According to r2SCAN, the (211) surface of TiMnH (Pmma) has a work function of 4.1 eV.
According to r2SCAN, a (331) slab of NiSi2 (nickel disilicide) (Fm-3m) (no spin) has a work function of 4.8 eV. As measured, NiSi2 (Fm-3m) has a work function of 5.03 eV.
At the HSE06 level, the (110) surface of MgY2Ag (P4/mmm) (5.2 Å film) shows a work function of 3.5 eV.
According to r2SCAN, Ga2Rh3La(10-10) (P6/mmm) (LaRh-terminated, with Ga beneath) has a work function of 3.5 eV.
According to r2SCAN, ordered CuGa0.5Al1.5(001) (P-4m2) (terminated by a half layer of Cu, with GaAl beneath) has a work function of 4.3 eV.
At the r2SCAN level, Sn6Ru4Y(101) (I-42m) (terminated by a half layer of Sn, with Ru beneath) shows a work function of 4.4 eV.
According to PBEsol, In2Pd3Sb(110) (Cmcm) (12.2 Å film) has a work function of 4.5 eV.
According to OFR2, Zn2IrSr(11-20) (R-3m) (10.7 Å film) has a work function of 3.5 eV.
At the r2SCAN level, the (010) surface of FeB4 (Pnnm) (ending in Fe over B) shows a work function of 3.8 eV.
At the r2SCAN level, Sn3Y10Sb3(10-10) (P-62m) (SnSb-terminated, with 2 Y beneath) shows a work function of 4.0 eV.
At the r2SCAN+rVV10 level, the (112) surface of Sm5Ag2Sb (I4/mcm) shows a work function of 3.0 eV.
According to r2SCAN, Nb7S8(10-10) (P3m1) (terminated by 2 S, with 2 Nb beneath) has a work function of 4.2 eV.
According to HSE06, Zr2HfSc(001) (Pnma) (12.8 Å film) has a work function of 3.2 eV.
At the r2SCAN level, a (100) slab of Fe4N (tetrairon nitride) (I4/mmm) shows a work function of 4.5 eV.
According to r2SCAN, Zr3La2Si4(001) (P2_1/c) has a work function of 3.1 eV.
According to r2SCAN+SOC, CuMo(110) (P4/mmm) (9.0 Å film) has a work function of 4.3 eV.